At the PBEsol level, tetragonal Sc2InAlN4 (space group P4mm) shows a cell volume of 87.74 Å³ and a number of atoms in the cell of 8.
According to HSE06, LuGaO3 (space group P63cm) has a unit-cell volume of 356.1 Å³ and a number of atoms in the cell of 30.
According to SevenNet-l3i5 (machine-learned potential), rhombohedral YZrTiNi9 (space group R3m) has a cell volume V (hexagonal axes, 36 atoms) of 480.5 Å³.
According to r2SCAN, KAgCrO4 (space group I-4) (remark: doubtful: it relaxed to a cell whose proportions differ from the given one's by over 8%) has a volume of the unit cell (Z = 2) of 279.4 Å³.
At the r2SCAN level, antiperovskite La3SnC shows a unit cell volume of 142.8 Å³, a number of atoms in the cell of 5 and a volume per atom of 28.56 Å³.
At the HSE06 level, orthorhombic CdZn3Se3Te (space group Imm2) shows a unit cell volume of 831.1 Å³ and a number of formula units Z of 4.
At the r2SCAN level, hexagonal Ni2Ge (space group P-62m) shows a conventional cell volume (9 atoms) of 105.2 Å³ and a volume per atom of 11.69 Å³.
According to PBE, tetragonal Co2HfSi2 (space group I4/mmm) has a unit cell volume of 134.7 Å³, a number of formula units Z of 2 and a volume per atom of 13.47 Å³.
According to r2SCAN, rhombohedral ZrSn3S7Se (space group R3m) has a unit cell volume (hexagonal axes) of 874.3 Å³ and a number of atoms in the cell of 36.
At the MS0 level, monoclinic LuNbO4 (space group C2/m) shows a cell volume V of 355.1 Å³ and a number of formula units Z of 4.
At the PBEsol level, hexagonal TaAs (space group P-6m2) shows a unit-cell volume of 34.12 Å³ and a number of atoms in the cell of 2.
According to HSE06, thoreaulite (Ta2SnO6) has a unit-cell volume (Z = 4) of 467.7 Å³.
According to r2SCAN, monoclinic CaWO4 (space group P2/c) has a cell volume V (Z = 2) of 153.0 Å³.
According to r2SCAN, monoclinic Sr2ScF7 (space group P21/c) has a cell volume of 544.4 Å³ and a number of atoms in the cell of 40.
At the r2SCAN+rVV10 level, trigonal Ca2SnI6 (space group P-3m1) shows a unit-cell volume (Z = 1) of 363.4 Å³.
According to PBEsol, CuGaO2 (space group R3m) has a cell volume (hexagonal axes, 12 atoms) of 142.5 Å³ and a volume per atom of 11.87 Å³.
At the r2SCAN+rVV10 level, BiSb3Te3 (space group R-3m) shows a cell volume (hexagonal axes) of 1383 Å³, a number of atoms in the cell of 42 and a volume per atom of 32.92 Å³.
According to SevenNet-l3i5 (machine-learned potential), SnSiO4 (space group F-43m) has a unit cell volume (24 atoms) of 546.3 Å³.
At the r2SCAN level, orthorhombic HfTa3B4 (space group Pmm2) shows a conventional cell volume of 92.72 Å³, a number of atoms in the cell of 8 and a volume per atom of 11.59 Å³.
According to PBEsol, trigonal Ba3TiAl2O9 (space group P-3m1) has a unit-cell volume of 180.9 Å³ and a number of atoms in the cell of 15.
At the r2SCAN level, RhSi4As4 (space group P1) shows a cell volume (Z = 1) of 172.8 Å³.
At the PBEsol level, orthorhombic SrZnAsI (space group Pmm2) shows a conventional cell volume (Z = 1) of 148.5 Å³.
According to r2SCAN, orthorhombic MgCd2Te3 (space group Cmc21) has a unit cell volume (24 atoms) of 834.7 Å³.
At the r2SCAN level, monoclinic Rb3NaAuICl2 (space group Pm) shows a unit cell volume of 297.1 Å³ and a number of atoms in the cell of 8.
According to SG4, orthorhombic PbSn3Te4 (space group Cmmm) has a cell volume V of 500.1 Å³ and a number of atoms in the cell of 16.
According to HSE06, tetragonal La2CoLiC (space group P4/mmm) has a cell volume (Z = 1) of 104.2 Å³ and a volume per atom of 20.85 Å³.
At the r2SCAN level, hexagonal Pt4Cu3Au12 (space group P63/m) shows a unit cell volume (Z = 2) of 616.7 Å³.
According to HSE06, monoclinic CaPtAs2O8 (space group C2/m) has a cell volume V of 315.7 Å³ and a number of atoms in the cell of 24.
At the r2SCAN level, BaSnOsO6 (space group C2) shows a conventional cell volume (Z = 2) of 284.0 Å³ and a volume per atom of 15.78 Å³.
At the LDA level, rhombohedral LaCl (space group R-3m) shows a cell volume (hexagonal axes, Z = 6) of 362.5 Å³.
At the r2SCAN level, hexagonal BP (space group P63/mmc) shows a unit cell volume of 41.19 Å³ and a number of formula units Z of 2.
According to r2SCAN, cubic IrAu7 (space group Fm-3m) has a unit cell volume of 546.3 Å³ and a number of formula units Z of 4.